Computed values

## Tl2RuCl4F2 (space group C2/m)
r2SCAN+rVV10 results
average volume per atom: 22.3 Å3/atom

## OsLa4Si (space group P21/m)
r²SCAN results
average volume per atom: 28.9 Å3/atom

## Mn2Ba2F11 (space group P32)
r2SCAN+U results
average volume per atom: 14.7 Å3/atom

## Nb4C2PS (space group P-6m2)
r²SCAN results
average volume per atom: 13.7 Å3/atom

## Ag2CaSiS4 (space group Pmn21), +3% biaxial strain in the (001) plane
GGA-PBEsol results
average volume per atom: 22.7 Å3/atom

## In2ZnAgBa (space group Imm2)
r²SCAN results
average volume per atom: 26.3 Å3/atom

## ZnPdYCa (space group Amm2)
r²SCAN results
average volume per atom: 23.7 Å3/atom

## BaSrO2 (space group I41/amd)
optB88-vdW results
average volume per atom: 19.5 Å3/atom